Task: estimate the DFT (r2SCAN) result for FePbGe (space group Pbcm) (remark: another spin order may be lower).
Answer: net moment 2.47 μB/formula unit